DFT results

formula; space group; functional; result
SnGeTe2; #8; DFT-r2SCAN; electronic permittivity 39.39
langbeinite-type W3Mg2Rb2O12; -; DFT-r2SCAN; "electronic permittivity 2.73; lowest optical vibration at Γ -29 cm⁻¹; highest vibration at Γ, with the longitudinal shift 998 cm⁻¹"
TlK2Cl3; #12; DFT-r2SCAN; electronic permittivity 3.25
SnHgPbTe3; #160; DFT-r2SCAN; electronic permittivity 20.02
ZrO5C4; #83; DFT-r2SCAN; "electronic permittivity 3.52; lowest optical vibration at Γ 34 cm⁻¹; highest vibration at Γ, with the longitudinal shift 1872 cm⁻¹; total width of the hyperbolic ranges 665 cm⁻¹; lowest polar vibration 34 cm⁻¹"
Na2KB3O6; #14; DFT-r2SCAN; "electronic permittivity 2.36; lowest optical vibration 49 cm⁻¹; highest vibration at Γ, with the longitudinal shift 1566 cm⁻¹; polar coupling factor 1/ε∞ − 1/ε0 0.271"
InCuCl2; #119; DFT-r2SCAN; "electronic permittivity 5.96; lowest optical vibration at Γ 8 cm⁻¹; highest vibration at Γ, with the longitudinal shift 227 cm⁻¹; mean frequency of the polar vibrations 8 cm⁻¹"
NbHgO3; #2; DFT-r2SCAN; electronic permittivity 5.67
Y3LiSiSe6S; #4; DFT-r2SCAN; electronic permittivity 7.46
spinel In2MgS4; -; DFT-r2SCAN; "electronic permittivity 5.61; lowest optical vibration at Γ 56 cm⁻¹; highest vibration at Γ, with the longitudinal shift 375 cm⁻¹; mean frequency of the polar vibrations 225 cm⁻¹"
RbSbSe2; C2/c; DFT-r2SCAN; electronic permittivity 5.59
Ba3Ga3Ge2TaO14; #150; DFT-r2SCAN; "electronic permittivity 3.44; lowest optical vibration at Γ 79 cm⁻¹; highest vibration at Γ, with the longitudinal shift 830 cm⁻¹; mean frequency of the polar vibrations 150 cm⁻¹"